formula & space group & system & theory & mean tensile surface stress averaged over directions [N/m] \\
\hline
arsenious oxide (As$_{2}$O$_{3}$) & P2$_{1}$ & (001) face, terminated by As over O, AsO and O & r²SCAN+rVV10 & 0.0 \\